{"formula": "Ba4Cu2Nd2O9", "sg": "P-4n2", "xc": "r²SCAN+U", "largest spin moment within a sphere without 4f moments [μB]": 0.58, "best other order less best altermagnet [meV per magnetic atom]": -108}
{"formula": "GaNiS7Sm3", "sg": "P63", "xc": "DFT-r2SCAN", "largest spin moment within a sphere without 4f moments [μB]": 1.38, "mean spin splitting in the top 1 eV of filled states [eV]": 0.022, "mean spin splitting in the bottom 1 eV of empty states [eV]": 0.010, "best other order less best altermagnet [meV per magnetic atom]": -0.1}